| crystal | symmetry | theory | result |
|---|---|---|---|
| TaRuPd2 | No. 123 | DFT-r2SCAN | volume of the unit cell 59.56 Å³; number of formula units Z 1; volume per atom 14.89 Å³ |
| vacancy-ordered double perovskite Rb2HfI6 | - | r2SCAN+rVV10 | conventional cell volume (Z = 4) 1508 Å³ |